Simulation summary

Fe3GaCd2 (P4/mmm) / DFT (LDA) (remark: doubtful: it relaxed to a cell whose proportions differ from the given one's by over 8%) / unit cell volume 80.75 Å³ / number of formula units Z 1
Ga<sub>2</sub>S<sub>5</sub> (C2/m) / SevenNet-0+D3(BJ) (machine-learned potential) / unit cell volume 289.6 Å³ / number of atoms in the cell 14
TaNb3Mn2In2 (I4/mmm) / MACE-MPA-0 (machine-learned potential) / unit cell volume (32 atoms) 554.4 Å³
zincblende CdTe / DFT (r2SCAN) / unit cell volume 282.0 Å³ / number of atoms in the cell 8
F<sub>2</sub>Li<sub>2</sub>Mg<sub>3</sub>N<sub>5</sub>O<sub>3</sub>Ti<sub>5</sub> (P4/mmm) / DFT (r2SCAN) / unit cell volume (20 atoms) 184.8 Å³
Be<sub>7</sub>Se<sub>2</sub>Te<sub>5</sub> (P2<sub>1</sub>) / hybrid DFT (HSE06) / unit cell volume (56 atoms) 1159 Å³
CaMgS<sub>2</sub> (Pmmn) / MACE-MPA-0 (machine-learned potential) / unit cell volume (8 atoms) 174.3 Å³ / volume per atom 21.79 Å³
BBe<sub>2</sub>F<sub>2</sub>O<sub>3</sub>Tl (R32) / DFT (r2SCAN) / unit cell volume (hexagonal axes) 335.6 Å³ / number of atoms in the cell 27 / volume per atom 12.43 Å³
ordered Hf<sub>0.5</sub>Ti<sub>0.5</sub>C (Pmmn) / DFT (PBEsol) / unit cell volume 89.38 Å³ / number of atoms in the cell 8
IrS<sub>4</sub>U (P2/m) / r2SCAN+rVV10 / unit cell volume (6 atoms) 128.6 Å³
SiN (Pnnm) / DFT (r2SCAN) / unit cell volume (8 atoms) 99.76 Å³ / volume per atom 12.47 Å³
GaTe<sub>3</sub>Y (Cmc2<sub>1</sub>) / HSE06+D3(BJ) / unit cell volume (20 atoms) 639.7 Å³ / volume per atom 31.98 Å³
Be<sub>2</sub>Hg<sub>2</sub>MgSe<sub>5</sub> (I-4m2) / DFT (PBEsol) / unit cell volume 461.0 Å³ / number of formula units Z 2
Br<sub>5</sub>Cl<sub>2</sub>K<sub>3</sub>Mn<sub>2</sub> (I4/mmm) / r2SCAN+U+rVV10 / unit cell volume (Z = 2) 724.1 Å³
Mn<sub>2</sub>Pt<sub>8</sub>Ti (C2/m) / DFT (r2SCAN) / unit cell volume (22 atoms) 331.3 Å³
Ge<sub>5</sub>Si (P3m1) / DFT (PBEsol) / unit cell volume (Z = 1) 133.7 Å³
Ni<sub>2</sub>PdSi<sub>6</sub> (Fmmm) / PET-OMat-S (machine-learned potential) / unit cell volume 515.4 Å³ / number of atoms in the cell 36
AuF<sub>5</sub>Mg (P-1) / DFT (r2SCAN) / unit cell volume 95.48 Å³ / number of atoms in the cell 7 / volume per atom 13.64 Å³
AuCl (Cmme) / optB86b-vdW / unit cell volume 199.5 Å³ / number of atoms in the cell 8
Al<sub>2</sub>As<sub>2</sub>Ga<sub>2</sub>NP (C2) / DFT (r2SCAN) / unit cell volume 297.2 Å³ / number of atoms in the cell 16
AsBi<sub>3</sub>S<sub>3</sub> (P2<sub>1</sub>/m) / DFT (r2SCAN) / unit cell volume 394.0 Å³ / number of atoms in the cell 14 / volume per atom 28.15 Å³
Ir<sub>3</sub>Li (P6<sub>3</sub>/mmc) / DFT (r2SCAN) / unit cell volume (Z = 2) 111.3 Å³
HfNbSbSeSi<sub>2</sub> (P4/nmm) / DFT (r2SCAN) / unit cell volume (Z = 2) 218.5 Å³ / volume per atom 18.21 Å³
SmNi4In (F-43m) / DFT (r2SCAN) / unit cell volume (Z = 4) 348.5 Å³